At the r2SCAN level, Ag1 Au7 Ca2 in P-4m2 shows an E above hull of 61 meV/atom, an energy of cohesion of 3.55 eV per atom, a density of states at the Fermi level of 0.40 per eV per atom, an unenhanced Sommerfeld coefficient γ of 9.4 mJ/(mol K²), a mass density of 12.27 g cm⁻³ and a ΔHf (incl. SOC) of -0.455 eV per atom. At the r2SCAN+U+rVV10 level, Br1 Cl3 W1 in P-1 shows a constant-volume heat capacity at 50 K of 43.0 J/(mol K), a constant-volume heat capacity at 100 K of 79.0 J/(mol K), a constant-volume heat capacity at 200 K of 107.5 J/(mol K), a constant-volume heat capacity at 298 K of 116.0 J/(mol K), a constant-volume heat capacity at 600 K of 122.5 J/(mol K) and a constant-volume heat capacity at 1000 K of 124.0 J/(mol K). At the r2SCAN level, La1 Ni1 Sn1 in Pnma shows an entropy of lattice vibrations at 50 K of 18.0 J/(mol K), an entropy of lattice vibrations at 100 K of 50.7 J/(mol K), an entropy of lattice vibrations at 200 K of 96.3 J/(mol K), an entropy of lattice vibrations at 298 K of 125.1 J/(mol K), an entropy of lattice vibrations at 600 K of 176.4 J/(mol K) and an entropy of lattice vibrations at 1000 K of 214.5 J/(mol K). According to PBEsol+DMFT, CoCuPt2NiAl5 in Amm2 has a Sommerfeld parameter γ of 15.90 mJ/(mol K²).